Calculated properties

Crystal & Space group & Case & Functional & Remark & Result \\
\hline
Ta2Cd & I4/mmm & - & PBEsol & - & density of states within about 0.2 eV of the Fermi level 1.117 states/eV per atom; mean Fermi velocity 3.141 10⁵ m/s \\
Hf4Ge3Sn & Cmm2 & - & PBEsol & doubtful: it relaxed to a cell whose proportions differ from the given one's by over 8% & density of states within about 0.2 eV of the Fermi level 0.624 states/eV per atom \\
LaCuP$_2$ & I-4m2 & - & r2SCAN & - & density of states within about 0.2 eV of the Fermi level 0.196 states/eV per atom; mean Fermi velocity 4.823 10⁵ m/s \\
VPd$_3$ & P6$_3$/mmc & - & MVS & - & density of states within about 0.2 eV of the Fermi level 0.753 states/eV per atom; spin polarisation near the Fermi level 67.94 %; largest spin moment on one atom 1.307 μB \\
MoMn$_2$Ga & Fm-3m & - & BEEF-vdW & doubtful & density of states within about 0.2 eV of the Fermi level 0.929 states/eV per atom; mean Fermi velocity 2.124 10⁵ m/s; spin polarisation near the Fermi level -1.93 %; largest spin moment on one atom 2.852 μB \\
Y2SbSe & P4/mmm & - & r2SCAN & - & density of states within about 0.2 eV of the Fermi level 0.352 states/eV per atom; mean Fermi velocity 7.267 10⁵ m/s \\
Ag$_2$SnTe$_3$ & Imm2 & - & mBEEF & - & density of states within about 0.2 eV of the Fermi level 0.119 states/eV per atom \\
(110) Zr$_4$WZn$_3$ surface & P4/mmm & 4.7 Å thick & HSE06 & - & density of states within about 0.2 eV of the Fermi level 0.718 states/eV per atom \\
cubic perovskite BaRuO3 & Pm-3m & at 12 GPa & r2SCAN & - & density of states within about 0.2 eV of the Fermi level 0.262 states/eV per atom; spin polarisation near the Fermi level -44.89 %; largest spin moment on one atom 1.437 μB \\
TaV$_2$SiC$_4$ & P3m1 & - & mBEEF & - & density of states within about 0.2 eV of the Fermi level 0.563 states/eV per atom \\
BaLaTi$_2$S$_5$ & P4/mmm & - & r2SCAN & - & density of states within about 0.2 eV of the Fermi level 0.443 states/eV per atom; shear modulus (Hill average) 40.54 GPa; Young's modulus (Hill average) 103.4 GPa; elastic constant C11 170.1 GPa; elastic constant C12 69.09 GPa; elastic constant C13 30.78 GPa \\
Cu$_2$GeSSe$_2$ & Imm2 & - & optB88-vdW & - & density of states within about 0.2 eV of the Fermi level 0.192 states/eV per atom \\